Computed values

monoclinic P2Te2O9 (Cc, no. 9)
functional: r2SCAN meta-GGA
remark: signs depend on the cell's orientation
piezoelectric charge coefficient d31: -1.1 pC/N
piezoelectric charge coefficient d32: -4.3 pC/N
piezoelectric charge coefficient d33: 6.2 pC/N
piezoelectric charge coefficient d35: -3.9 pC/N

orthorhombic In2Ba2O5 (Ima2, no. 46)
functional: r2SCAN meta-GGA
remark: signs depend on the cell's orientation
piezoelectric charge coefficient d15: -7.9 pC/N
piezoelectric charge coefficient d24: -2.0 pC/N
piezoelectric charge coefficient d31: -6.6 pC/N
piezoelectric charge coefficient d32: 0.9 pC/N
piezoelectric charge coefficient d33: 5.1 pC/N

HgB4O7 (Pmn21)
functional: r2SCAN meta-GGA
remark: signs depend on the cell's orientation
piezoelectric charge coefficient d15: 11.2 pC/N
piezoelectric charge coefficient d24: 7.9 pC/N
piezoelectric charge coefficient d31: 3.5 pC/N
piezoelectric charge coefficient d32: 3.1 pC/N
piezoelectric charge coefficient d33: 1.4 pC/N

tetragonal In2MgTe4 (I-4, no. 82)
functional: r2SCAN+rVV10 and r2SCAN
remark: signs depend on the cell's orientation
piezoelectric charge coefficient d14: 6.5 pC/N
piezoelectric charge coefficient d15: 2.0 pC/N
piezoelectric charge coefficient d31: 1.0 pC/N
piezoelectric charge coefficient d36: 7.6 pC/N

cubic MgRbBO3 (P213, no. 198)
functional: r2SCAN meta-GGA
remark: signs depend on the cell's orientation
piezoelectric charge coefficient d14: -0.4 pC/N

Sr2Zn2O2TeS (P3m1)
functional: r2SCAN meta-GGA
remark: signs depend on the cell's orientation
piezoelectric charge coefficient d15: -13.1 pC/N
piezoelectric charge coefficient d22: 2.0 pC/N
piezoelectric charge coefficient d31: -3.4 pC/N
piezoelectric charge coefficient d33: 5.3 pC/N

cubic GaIrTiMg (F-43m, no. 216)
functional: r2SCAN meta-GGA
remark: signs depend on the cell's orientation
piezoelectric charge coefficient d14: -5.1 pC/N

Ga4SnS7 (Pc)
functional: r2SCAN meta-GGA
remark: signs depend on the cell's orientation
piezoelectric charge coefficient d11: 0.4 pC/N
piezoelectric charge coefficient d12: 0.5 pC/N
piezoelectric charge coefficient d13: -0.2 pC/N
piezoelectric charge coefficient d15: 2.8 pC/N
piezoelectric charge coefficient d24: -0.4 pC/N
piezoelectric charge coefficient d26: 3.0 pC/N

orthorhombic MnCa2As2 (Cmc21, no. 36)
functional: r2SCAN and PBEsol+U
remark: signs depend on the cell's orientation
piezoelectric charge coefficient d15: -1.4 pC/N
piezoelectric charge coefficient d24: -9.6 pC/N
piezoelectric charge coefficient d31: 0.4 pC/N
piezoelectric charge coefficient d32: -9.2 pC/N
piezoelectric charge coefficient d33: 11.8 pC/N

monoclinic Al2Ag2SeS3 (C2, no. 5)
functional: r2SCAN meta-GGA
remark: signs depend on the cell's orientation
piezoelectric charge coefficient d14: 1.8 pC/N
piezoelectric charge coefficient d16: 8.8 pC/N
piezoelectric charge coefficient d21: 5.7 pC/N
piezoelectric charge coefficient d22: 0.6 pC/N
piezoelectric charge coefficient d23: -6.1 pC/N
piezoelectric charge coefficient d25: -5.0 pC/N

monoclinic Ca5B3O9F (Cm, no. 8)
functional: r2SCAN meta-GGA
remark: signs depend on the cell's orientation
piezoelectric charge coefficient d11: 1.8 pC/N
piezoelectric charge coefficient d12: 1.8 pC/N
piezoelectric charge coefficient d13: -1.6 pC/N
piezoelectric charge coefficient d15: 8.6 pC/N
piezoelectric charge coefficient d24: 9.5 pC/N
piezoelectric charge coefficient d26: 5.4 pC/N

ZnFeSnF6 (C2)
functional: r2SCAN+U and HSE06
remark: signs depend on the cell's orientation
piezoelectric charge coefficient d14: -12.2 pC/N
piezoelectric charge coefficient d16: 16.6 pC/N
piezoelectric charge coefficient d21: 0.0 pC/N
piezoelectric charge coefficient d22: 17.6 pC/N
piezoelectric charge coefficient d23: -3.4 pC/N
piezoelectric charge coefficient d25: 3.8 pC/N

rhombohedral BN
functional: r2SCAN+rVV10 and r2SCAN
remark: signs depend on the cell's orientation
piezoelectric charge coefficient d15: 1.6 pC/N
piezoelectric charge coefficient d22: -0.5 pC/N
piezoelectric charge coefficient d31: 0.0 pC/N
piezoelectric charge coefficient d33: -3.3 pC/N

tetragonal Al2CuAgS4 (I-42m, no. 121)
functional: r2SCAN meta-GGA
remark: signs depend on the cell's orientation
piezoelectric charge coefficient d14: -2.7 pC/N
piezoelectric charge coefficient d36: -3.5 pC/N

Lu2V2O7 (P1)
functional: r2SCAN+U and HSE06
remark: signs depend on the cell's orientation
piezoelectric charge coefficient d31: 1.8 pC/N
piezoelectric charge coefficient d32: 2.0 pC/N
piezoelectric charge coefficient d33: -4.7 pC/N
piezoelectric charge coefficient d34: 6.5 pC/N
piezoelectric charge coefficient d35: 7.1 pC/N
piezoelectric charge coefficient d36: -14.3 pC/N

Tm(HCO2)3 (R3m)
functional: r2SCAN meta-GGA
remark: signs depend on the cell's orientation
piezoelectric charge coefficient d15: -4.7 pC/N
piezoelectric charge coefficient d22: 3.5 pC/N
piezoelectric charge coefficient d31: 0.5 pC/N
piezoelectric charge coefficient d33: -2.6 pC/N